When rock-salt sodium bromide is calculated with SCAN, the conventional cell volume (Z = 4) is 205.4 Å³.

When delta-HAlO2 in No. 31 is calculated with PBE+D3, the unit cell volume (Z = 2) is 56.65 Å³ and the volume per atom is 7.081 Å³.

When Na2In2SiS6 in Cc is calculated with PBEsol, the cell volume V is 1094 Å³ and the number of formula units Z is 4.

We ran PBEsol on BeAg2GeSe4 in C2 and found that its conventional cell volume is 358.9 Å³, its number of formula units Z is 2 and its volume per atom is 22.43 Å³.

We ran r2SCAN+rVV10 on MoNbRuCu in No. 10 and found that its unit cell volume (4 atoms) is 58.11 Å³.

We ran SevenNet-0 (machine-learned potential) on HfV3Co4Si4 in No. 6 and found that its cell volume V is 152.3 Å³ and its number of formula units Z is 1.

When BaCdOSe in No. 186 is calculated with PET-OMAD-S+D3(BJ) (machine-learned potential), the conventional cell volume is 191.2 Å³ and the number of atoms in the cell is 8.

We ran SevenNet-l3i5 (machine-learned potential) on TiNbO4 in No. 31 and found that its cell volume V (12 atoms) is 137.8 Å³ and its volume per atom is 11.48 Å³.

We ran HSE06 on Sr6SnPbNF in No. 216 and found that its unit-cell volume is 1150 Å³ and its number of formula units Z is 4.

When MoW3O12 in No. 8 is calculated with PET-MAD-S 1.6 (machine-learned potential), the cell volume is 447.4 Å³ and the number of atoms in the cell is 32.

When TaNbC2 in P-6m2 is calculated with SevenNet-l3i5 (machine-learned potential), the volume of the conventional unit cell is 53.29 Å³ and the number of atoms in the cell is 4.

We ran r2SCAN+rVV10 on KAgScBr6 in C2 and found that its volume of the unit cell is 579.4 Å³ and its number of formula units Z is 2.